Computed values

CaZnSi (#62)
functional: DFT-r2SCAN
position of the reflectivity dip: 660 nm
reflectance at the local minimum of the reflection spectrum: 49 %

Sc (#194)
functional: DFT-r2SCAN
position of the reflectivity dip: 530 nm
reflectance at the local minimum of the reflection spectrum: 48 %